Co2In2SbSn (R3m)
functional: DFT-r2SCAN
unit cell volume (hexagonal axes): 347.7 Å³
number of formula units Z: 3

CaSe3Zr (Pnma)
functional: DFT-r2SCAN
unit cell volume (Z = 4): 502.0 Å³

HfO4Si (Cmmm)
functional: DFT-r2SCAN
unit cell volume (12 atoms): 120.9 Å³
volume per atom: 10.08 Å³

MgZnSe2 (I-42d)
functional: SCAN+rVV10
unit cell volume: 385.4 Å³
number of atoms in the cell: 16
volume per atom: 24.09 Å³